DFT results

r2SCAN+rVV10 predicts that N3O9Y in P21/c, #14 has a distance to the convex hull of 0.0 meV per atom, a cohesive energy (E_coh) of 4.50 eV atom⁻¹ and a calculated density of 2.88 g/cc.
r²SCAN gives SiO2 in C2/m a distance to the convex hull of 19 meV per atom, a cohesive energy (E_coh) of 6.45 eV atom⁻¹ and a calculated density of 1.81 g/cc. Experiment gives SiO2 (amorphous, fused quartz) a density of 2200 kg/m³, or 2.2 g/cm³ (298 K). Experiment gives SiO2 (quartz, P3121) a cohesive energy of 446 kcal/mol, or 6.45 eV per atom (298 K).